DFT results

Q: What does r²SCAN + spin-orbit coupling give for conduction electrons in intermetallic CrGa4 (Im-3m, No. 229) (remark: The undoped crystal's own electrons and holes change the coefficient by 10 μV/K or more up to 10²⁰ per cm³ at 300 K, up to 10²⁰ at 600 K and up to 10²⁰ at 900 K, and the second set's often at heavier doping and lower temperature too. Those values, of which some even have their sign reversed, hang on the overlap, and on giving electrons and holes the same relaxation time. HSE06 gives these bands no gap)?
A: The maximum power factor divided by relaxation time at 300 K is 3.6 ×10¹⁰ W/(m K² s), the maximum power factor divided by relaxation time at 600 K is 11 ×10¹⁰ W/(m K² s) and the maximum power factor divided by relaxation time at 900 K is 20 ×10¹⁰ W/(m K² s).

Task: estimate the HSE06 result for hydrogen in an interstitial position adjacent to the silicon vacancy in hafnium(IV) silicate (I41/amd, No. 141) (remark: shallow levels aren't counted).
Answer: minimum stable defect charge q -3 e

Q: What does r²SCAN + spin-orbit coupling give for Ag6GeO4(SO4) (I41/amd) (remark: The undoped crystal's own electrons and holes change the coefficient by 10 μV/K or more up to 10²⁰ per cm³ at 300 K, up to 10²⁰ at 600 K and up to 10²¹ at 900 K, and the second set's often at heavier doping and lower temperature too. Those values, of which some even have their sign reversed, hang on the gap, and on giving electrons and holes the same relaxation time. r2SCAN can close a real gap. HSE06 gives these bands a gap of 0.78 eV)?
A: The thermoelectric power of the undoped crystal at 300 K is -46 μV/K, the thermoelectric power of the undoped crystal at 600 K is -57 μV/K and the thermoelectric power of the undoped crystal at 900 K is -79 μV/K.

Q: What does r²SCAN shifted to the HSE06 gap + spin-orbit coupling give for the thallium cerium uranium oxide Tl2CeU3O12 (R-3m, No. 166)?
A: The threshold energy for direct absorption of 1 per micrometer is 3.33 eV, the theoretical absorption onset relative to the band gap is 0.14 eV, the threshold energy for direct absorption of 10 per micrometer is 3.87 eV, the absorption coefficient at 589 nm from direct transitions is 0.00 per μm and the ideal PCE at 0.5 μm absorber thickness (direct transitions only) is 2.2 %.

Q: What does r2SCAN give for intermetallic V5Mo2Cr2 (P-1, No. 2)?
A: The resistivity–mean free path product along the worst axis is 10.5 ×10⁻¹⁶ Ω m².

Q: What does HSE06 + spin-orbit coupling give for GaGeAsSe (P3m1)?
A: The σ/τ (undoped, 600 K) is 0.00018 ×10¹⁸ per Ω m s and the σ/τ (undoped, 900 K) is 0.012 ×10¹⁸ per Ω m s.

Task: estimate the PBEsol result for NiRh2Ti3 (P-3m1).
Answer: formation energy from the elements -0.61 eV atom⁻¹

Q: What does PBEsol give for the beryllium cadmium selenide BeCdSe2 (Pmc21, No. 26)?
A: The lowest zone-center optical phonon frequency (negative if imaginary) is 41.93 1/cm, the orientationally averaged electronic relative permittivity ε_r,∞ is 6.919 and the isotropically averaged refractive index n(λ → ∞) is 2.630.

Task: estimate the HISS result for intermetallic Sc5Ru4In (P4/mmm, No. 123).
Answer: theoretical VBM–CBM gap 0.00 eV

Q: What does r²SCAN+U give for CeCr(BO3)2 (R-3, No. 148)?
A: The energy above the convex hull is 7 meV per atom and the density ρ is 4.71 g/cm3.

Task: estimate the r2SCAN result for intermetallic Zr5Ga2Sn2 (Cmce, No. 64).
Answer: Fermi-level density of states 0.69 per eV per atom

Task: estimate the HSE06 result for Si6CSn4Ge (P1, No. 1).
Answer: ΔE_mix vs. C2 Si6CGe5 and C2 Si6CSn5 23.81 meV per atom

Task: estimate the r2SCAN result for Sr6AgZn5 (Cmmm).
Answer: plasma frequency ω_p 4.14 eV, rms band velocity at the Fermi level 5.41 ×10⁵ m/s, ρ·λ 17.4 ×10⁻¹⁶ Ω m², minimum unscreened plasma frequency 3.95 eV, maximum plasma frequency 4.43 eV and ρλ product along the best axis 15.0 ×10⁻¹⁶ Ω m²

Q: What does r2SCAN give for the magnesium manganese nitride Mg3Mn2N4 (Cmcm, No. 63)?
A: The volume is 10.5 Å³/atom.

Task: estimate the r2SCAN result for the strontium platinum gold germanide Sr3Pt2Au2Ge4 (Immm, No. 71).
Answer: Fermi-level density of states g(E_F) in the presence of SOC 0.46 per eV per atom

Q: What does r2SCAN give for the mercury gallium selenide HgGaSe2 (I4/mcm, No. 140) (at 2 GPa)?
A: The N(E) within ~0.2 eV of E_F is 0.412 states/eV per atom.

Task: estimate the r²SCAN + spin-orbit coupling result for (C4H6O4)(CH4N2S)2 (P-1, No. 2).
Answer: E_g (r2SCAN+SOC) 2.71 eV

Task: estimate the r²SCAN+rVV10 with HSE06 band edges result for Ni on In's site in BiInTeS2 (P21/m) (in the growth that favours it most) (remark: further charges may be stable).
Answer: formation energy in the +3 charge state with the Fermi level at the valence band maximum -0.64 eV, formation energy in the +2 charge state with the Fermi level at the valence band maximum -0.33 eV, formation energy in the +1 charge state with the Fermi level at the valence band maximum -0.14 eV, formation energy in the 0 charge state with the Fermi level at the valence band maximum 0.94 eV, formation energy in the -1 charge state with the Fermi level at the valence band maximum 1.56 eV and formation energy in the -2 charge state with the Fermi level at the valence band maximum 3.14 eV

Q: What does r²SCAN with HSE06 band edges give for Te on C's site in C (Fd-3m) (in the growth that favours it most)?
A: The formation energy in the +2 charge state with the Fermi level at the valence band maximum is 13.39 eV, the formation energy in the +1 charge state with the Fermi level at the valence band maximum is 16.50 eV and the formation energy in the 0 charge state with the Fermi level at the valence band maximum is 20.56 eV.

Task: estimate the LDA result for the (001) surface of CeTiGe (P4/nmm) (15.5 Å film).
Answer: workfunction 2.61 eV

Q: What does r²SCAN+rVV10 give for BaCaNiGa (R3m)?
A: The volume is 30.8 Å³/atom.

Task: estimate the HSE06 + spin-orbit coupling result for Sr5Sn3 (I4/mcm).
Answer: Seebeck coefficient S (undoped, DOS scattering, 600 K) -10 μV/K and Seebeck coefficient S (undoped, DOS scattering, 900 K) -21 μV/K

Task: estimate the Slack's formula on r²SCAN's elastic constants result for popovite (Cu5O2(AsO4)2).
Answer: lattice thermal conductivity estimated with the Slack equation at 300 K 2.7 W/m-K

Q: What does r²SCAN+rVV10 give for amorphous SiO2–B2O3 (68.4 mol% SiO2, 31.6 mol% B2O3) (remark: a learned potential made the glass; the cells have voids)?
A: The longitudinal elastic wave speed is 4.65 km s⁻¹ and the transverse sound velocity is 2.72 km s⁻¹.

Q: What does r2SCAN give for the tantalum vanadium oxide TaVO5 (P-1, No. 2)?
A: The mean nearest-neighbour (NN) distance of vanadium for a coordination number of 6 is 1.905 Å.

Q: What does r²SCAN+rVV10 shifted to the HSE06 gap give for the rubidium actinium neptunium telluride Rb2AcNpTe4 (P2/m, No. 10)?
A: The theoretical absorption onset relative to the band gap is 0.34 eV, the threshold energy for direct absorption of 10 per micrometer is 2.66 eV, the absorption coefficient at 589 nm from direct transitions is 0.52 per μm and the ideal PCE at 0.5 μm absorber thickness (direct transitions only) is 16.4 %.

Q: What does HSE06 give for Cs3Pr2ScSe6 (C2/m) (remark: 4f levels left out)?
A: The theoretical VBM–CBM gap is 2.44 eV.

Task: estimate the r²SCAN with HSE06 band edges result for the nitrogen self-interstitial in yttrium scandium nitride YSc2N3 (P-3m1, No. 164) (in the growth that favours it most) (remark: further charges may be stable).
Answer: formation energy in the +2 charge state with the Fermi level at the valence band maximum 3.59 eV, formation energy in the +1 charge state with the Fermi level at the valence band maximum 3.96 eV, formation energy in the 0 charge state with the Fermi level at the valence band maximum 4.71 eV and formation energy in the -1 charge state with the Fermi level at the valence band maximum 5.55 eV

Task: estimate the r2SCAN result for intermetallic Zr5Zn (P4/mmm, No. 123) (remark: metallic, and in good metals electrons carry most of the heat).
Answer: carrier thermal conductivity at 300 K according to the Wiedemann–Franz law 9.3 W/m-K, ratio of bulk modulus to shear modulus 2.71, longitudinal sound velocity v_L 4.58 km s⁻¹, v_t 2.28 km s⁻¹, v_m 2.56 km s⁻¹, Debye temperature 272 K and minimum lattice thermal conductivity κ_min 0.65 W/m-K

Q: What does AM05 give for InGa3PSb3 (Pmm2)?
A: The theoretical VBM–CBM gap is 0.00 eV.

Q: What does r²SCAN+U give for the rubidium silver plutonium chloride RbAgPuCl6 (P-31c, No. 163)?
A: The main component V_zz of the EFG tensor at Cl is -5.33 ×10²¹ V/m², the η of the EFG at Cl is 0.75, the magnitude of C_Q(Cl) is 10.5 MHz and the highest zero-field quadrupole resonance frequency of the Cl nuclei is 5.74 MHz.

Q: What does r2SCAN give for Ni12GeB5 (Immm, No. 71)?
A: The partial DOS of Ni 3d states at E_F per eV and Ni atom is 0.57, the partial DOS of Ge 4s states at E_F per eV and Ge atom is 0.038, the partial DOS of Ge 4p states at E_F per eV and Ge atom is 0.46 and the partial DOS of B 2p states at E_F per eV and B atom is 0.24.